First-principles data

compound; symmetry; functional; 1D u_rms(Sc) at 0 K [Å]; 1D u_rms(Sb) at 0 K [Å]; 1D u_rms(S) at 0 K [Å]
Sc5Sb4S; I4/mmm; r2SCAN meta-GGA; 0.053; 0.036; 0.057